First-principles data

Calculations on Mo8 W1 (space group I4/mmm, tetragonal) with r2SCAN meta-GGA yield a L* of 81, a CIE 1976 a* coordinate of 1, a yellowness (b*) of -1 and a colour coordinate C* (CIELAB) of 1.

Calculations on Cr2 Mo1 O8 (space group Cm, monoclinic) with r2SCAN+U+rVV10 yield a ΔE_hull of 97 meV atom⁻¹ and a calculated density of 3.76 g/cc.

Calculations on the (110) surface of Ag3 Ba4 Si20 (space group P4̄3n, cubic) with r2SCAN meta-GGA yield a surface energy per unit area of 0.86 J m⁻².

Calculations on As1 In1 O4 (space group Cmmm, orthorhombic) with DFT-LDA (remark: without LO-TO splitting) yield an ω_max(Γ) of 774 cm^-1.

Calculations on Ag2 C2 O6 Zn1 (space group R3̄, rhombohedral) (300 K) with r2SCAN meta-GGA yield an intragranular κ_lat along the a axis (grain size 100 nm) of 1.3 W/m·K, a lattice thermal conductivity κL of an individual 100 nm crystallite along the b axis of 1.3 W/m·K and a phonon thermal conductivity in the c direction inside one 100 nm grain of 0.82 W/m·K.

Calculations on Li1 Np3 O12 Rb2 (space group R3̄m, rhombohedral) with r2SCAN shifted to the HSE06 gap yield a direct absorption edge (α = 1 μm⁻¹) of 3.24 eV, a theoretical absorption onset relative to the band gap of 0.44 eV, a direct absorption edge (α = 10 μm⁻¹) of 3.31 eV, an α_direct at λ = 589 nm of 0.00 per μm and a photovoltaic efficiency limit of a 0.5 μm film from direct optical transitions of 3.5 %.

Experimentally, Zr (α (hcp), P63/mmc) has a mean surface energy of 1.9 J/m². With DFT (PBEsol), we obtain for the (110) surface of face-centered cubic Zr (film thickness 14.2 Å) a surface energy per unit area of 1.83 J m⁻².

Calculations on Ni3 Si5 Tb2 (space group Ibam, orthorhombic) with r2SCAN meta-GGA yield a free-carrier plasma frequency of 3.25 eV, an RMS Fermi velocity of 5.09 ×10⁵ m/s, a λ × ρ0 of 25.6 ×10⁻¹⁶ Ω m², a smallest principal plasma frequency of 2.57 eV, a maximum plasma frequency of 3.60 eV and a ρ0λ along the best axis of 20.7 ×10⁻¹⁶ Ω m².